First-principles data

| formula | space group | case | theory | result |
|---|---|---|---|---|
| Br3I4Nb3S | P3m1 | - | r²SCAN+rVV10 | average Nb Bader charge 1.44 e; average S Bader charge -0.90 e; average I Bader charge -0.47 e; average Br Bader charge -0.51 e |
| TiO2(100) [P4_2/mnm] on tetragonal ZrSiO4(110), coincidence cell 2 | - | - | r²SCAN+rVV10 with HSE06 band edges | VBO (film relative to the substrate) 0.600 eV; CBO (film relative to the substrate) -2.52 eV |
| AuGa5 | C2/m | - | DFT (r2SCAN) | interband imaginary permittivity ε″ at 0.5 eV 164; interband imaginary permittivity ε″ at 0.75 eV 118; interband imaginary permittivity ε″ at 1 eV 77; interband imaginary permittivity ε″ at 1.25 eV 63; interband imaginary permittivity ε″ at 1.5 eV 51; interband imaginary permittivity ε″ at 2 eV 36 |
| La0.625Sc0.375VO4 | I4_1/amd | statistically disordered mixed crystal | hybrid DFT (HSE06) | theoretical electronic band gap E_g with SOC included 4.31 eV; theoretical band gap bowing parameter 0.56 eV |
| Sr2LaAl2Sb4 | C2/m | - | r²SCAN+rVV10 | bulk modulus K 40 GPa |
| film of cubic TiN(100) on tetragonal Ti5Si4(001) | - | - | r²SCAN+rVV10 | work of interfacial separation 2.45 J/m²; shortest interatomic distance across the interface 1.91 Å; Φ(film) − Φ(substrate) -0.737 eV |
| CeN4Pm2Sm | P2/m | - | DFT (r2SCAN) | minimum Ce–N interatomic distance 2.49 Å; minimum Sm–N interatomic distance 2.53 Å; minimum Pm–N interatomic distance 2.54 Å |
| In(101)/olivine-structured Mg2SiO4(100) stack | - | - | r²SCAN+rVV10 with HSE06 band edges | n-type SBH 2.80 eV |